First-principles data

When Gd₃RbK₂S₆ in No. 12 is calculated with PBEsol+SOC (remark: another spin order may be lower), the net magnetic moment is 20.86 μB per formula unit.
When ScIn₇Ge₇O₂₄(CO₄) in No. 1 is calculated with DFT-r2SCAN, the total magnetic moment is 0.00 μB per formula unit.
We ran DFT-r2SCAN on CaMg₃VO₅ in No. 160 and found that its magnetic moment is 0.00 μB/formula unit.
We ran DFT-r2SCAN on KSrAg₂Sb₂ in No. 164 and found that its magnetic moment is 0.00 μB per formula unit.